DFT-r2SCAN run on Zr2Pt2GaSb (I-42d), at 300 K finished: lattice thermal conductivity = 12 W/m-K, lattice thermal conductivity κl in the absence of isotopic disorder = 12 W/m-K, lattice thermal conductivity at a grain size of 100 nm = 6.6 W/m-K, lattice contribution to the thermal diffusivity = 6.4 mm²/s, CV/V = 1.90 MJ/(m³ K), heat-capacity-weighted relative anharmonic linewidth (% of phonon frequency) = 0.41
DFT-r2SCAN run on La2SeSF2 (P4mm), at T = 600 K finished: lattice thermal conductivity along the a axis = 1.8 W/m-K, κL along b = 1.8 W/m-K, κ_lat (c axis) = 1.6 W/m-K
r2SCAN+rVV10 run on K3ScP2 (Ibam), at T = 300 K finished: lattice thermal conductivity along the a axis = 1.1 W/m-K, κL along b = 1.3 W/m-K, κ_lat (c axis) = 1.9 W/m-K
DFT-r2SCAN run on LaYbO3 (Pnma), at 300 K finished: lattice thermal conductivity along the a axis = 3.0 W/m-K, κL along b = 2.9 W/m-K, κ_lat (c axis) = 2.9 W/m-K
r2SCAN+rVV10 run on Zn2In2S5 (R3m), at 300 K finished: lattice thermal conductivity along the a axis = 4.1 W/m-K, κL along b = 4.1 W/m-K, κ_lat (c axis) = 1.9 W/m-K
r2SCAN+rVV10 run on K2TcI6 (P21/c), at T = 300 K finished: lattice thermal conductivity = 0.33 W/m-K, lattice thermal conductivity κl in the absence of isotopic disorder = 0.33 W/m-K, lattice thermal conductivity at a grain size of 100 nm = 0.29 W/m-K, lattice contribution to the thermal diffusivity = 0.31 mm²/s, CV/V = 1.06 MJ/(m³ K), heat-capacity-weighted relative anharmonic linewidth (% of phonon frequency) = 7.5
r2SCAN+U run on LuV2O6 (P-1), at T = 600 K finished: lattice thermal conductivity = 2.6 W/m-K, lattice thermal conductivity κl in the absence of isotopic disorder = 2.6 W/m-K, lattice thermal conductivity at a grain size of 100 nm = 2.2 W/m-K, lattice contribution to the thermal diffusivity = 0.80 mm²/s, CV/V = 3.24 MJ/(m³ K), heat-capacity-weighted relative anharmonic linewidth (% of phonon frequency) = 4.9
DFT-r2SCAN run on SrCa2V2O8 (R-3), at 300 K finished: lattice thermal conductivity = 1.8 W/m-K, lattice thermal conductivity κl in the absence of isotopic disorder = 1.8 W/m-K, lattice thermal conductivity at a grain size of 100 nm = 1.6 W/m-K, lattice contribution to the thermal diffusivity = 0.73 mm²/s, CV/V = 2.42 MJ/(m³ K), heat-capacity-weighted relative anharmonic linewidth (% of phonon frequency) = 6.2